Computed values

PBEsol+DMFT run on CHfNbZn (space group P2/m) finished: Sommerfeld constant = 5.732 mJ/(mol K²)